Computed values

We ran vdW-DF-cx on O'3-NaNiO₂ (remark: other calculations of this phase find no net moment) and found that its net magnetisation is 1.00 μB per formula unit.
We ran DFT-HSE06 on CoRh₄ in C2/m, monoclinic (remark: another spin order may be lower) and found that its total spin moment per formula unit is 2.68 μB.
When Cu₁₄MoV in Imm2, orthorhombic is calculated with DFT-PBEsol (remark: another spin order may be lower), the magnetic moment per formula unit is 1.97 μB.
We ran r2SCAN+rVV10 on CuGe in P6₃/mmc, hexagonal and found that its net moment is 0.00 μB/formula unit.
We ran DFT-r2SCAN on InSc₃ in Pm-3m, cubic and found that its net magnetic moment is 1.90 μB per formula unit.
We ran DFT-PBEsol on Co₂FePd in P4/mmm, tetragonal and found that its magnetic moment is 6.47 μB/formula unit.
We ran DFT-r2SCAN on In₁₅O₅₆SbSn₁₆ in R-3m, rhombohedral and found that its total spin moment per formula unit is 0.00 μB.
When ScHfPd2 in Fm-3m is calculated with DFT-r2SCAN, the net magnetic moment is 0.00 μB per formula unit.
When Ca2AlVO6 in P21/c is calculated with r2SCANh, the total spin moment is 0.00 μB/formula unit.
We ran vdW-DF-C09 on A15 AlV₃ and found that its total magnetic moment per formula unit is 0.00 μB.
We ran r2SCAN+U on K2Mg3O4 in Ibam and found that its total magnetic moment per formula unit is 0.00 μB.
We ran DFT-r2SCAN on Mn₆Na₅P₆ in Cmm2, orthorhombic and found that its net moment is 0.00 μB/formula unit.
We ran r2SCAN+rVV10 on AcHO in R-3m, rhombohedral and found that its magnetic moment per formula unit is 0.00 μB.
When CuPrSb₂ in P4/nmm, tetragonal is calculated with r2SCAN+rVV10 (remark: 4f moments left out), the net magnetisation is 0.00 μB per formula unit.
When FMoO₄Sm in P2₁/c, monoclinic is calculated with DFT-HSE06 (remark: 4f moments left out), the net magnetisation is 0.00 μB per formula unit.
We ran DFT-r2SCAN on Au₆Cu₅In in P2/m, monoclinic and found that its magnetic moment is 0.00 μB/formula unit.
When Fe₂PrSi₂ in I4/mmm, tetragonal is calculated with DFT-PBEsol, the magnetic moment is 1.63 μB per formula unit.
When Rh₆Si₄Tm in P-6m2, hexagonal is calculated with DFT-r2SCAN (remark: 4f moments left out), the magnetic moment is 0.00 μB per formula unit.
When CrBiO3 in Pm-3m is calculated with DFT-PBEsol, the total spin moment is 0.00 μB per formula unit.
When AuC₂Hf₄N in R-3m, rhombohedral is calculated with DFT-r2SCAN, the magnetic moment is 0.00 μB per formula unit.
We ran r2SCAN+rVV10 on GaGe₄In₃Na₄Se₁₆ in P-4, tetragonal and found that its net magnetic moment is 0.00 μB per formula unit.
We ran DFT-r2SCAN on AlCo₇ in Fm-3m, cubic and found that its magnetic moment is 11.67 μB/formula unit.
When Hg₃S₄Tl₂ in P3m1, trigonal is calculated with r2SCAN+rVV10, the net moment per formula unit is 0.00 μB.
We ran r2SCAN+rVV10 on AlN₃Sr₃ in P6₃/m, hexagonal and found that its total spin moment is 0.00 μB per formula unit.
When C₃Hf₄O in Cmmm, orthorhombic is calculated with DFT-r2SCAN, the net moment per formula unit is 0.00 μB.
We ran DFT-r2SCAN on Ga₃La₃Mo₂O₁₂ in Ia-3d, cubic and found that its total magnetic moment is 0.00 μB per formula unit.
When InMoO4(O2) in P21/m is calculated with r2SCAN+rVV10, the total magnetic moment per formula unit is 0.00 μB.
We ran DFT-r2SCAN on FePbSi in Ima2, orthorhombic (remark: not the ground state) and found that its magnetic moment is 1.70 μB/formula unit.
We ran DFT-r2SCAN on BCV₃ in P2₁/m, monoclinic and found that its net moment is 0.00 μB/formula unit.
When Fe4Co3Pt in P4/mmm is calculated with AM05 (remark: another spin order may be lower), the total magnetic moment is 16.37 μB per formula unit.
When CsRbS₂Te in Pmn2₁, orthorhombic is calculated with r2SCAN+rVV10, the total spin moment is 0.00 μB/formula unit.
When Rb₃S₃₂Ta₃W₁₃ in P-6m2, hexagonal is calculated with r2SCAN+rVV10, the total spin moment is 0.00 μB/formula unit.